Simulation summary

With r²SCAN+rVV10, we obtain for orthorhombic Cs₂MoSe₄ (Pnma) (300 K) a κ_L,a of 0.29 W/(m K), a LTC along the b-axis of 0.47 W/(m K) and a κ_L,c of 0.29 W/(m K).

Calculations on monoclinic Fe₂NiO₈P₂ (P2₁/c) (300 K) with r²SCAN+U yield a lattice component of thermal conductivity (κ_l) of 6.2 W/(m K), a lattice contribution to thermal conductivity in the isotopically pure limit of 6.2 W/(m K), a κ_L at 100 nm grain size of 4.3 W/(m K), a lattice contribution to the thermal diffusivity of 2.5 mm²/s, a volumetric heat capacity at constant volume of 2.47 MJ/(m³ K) and a heat-capacity-weighted anharmonic linewidth-to-frequency ratio in percent of 1.8.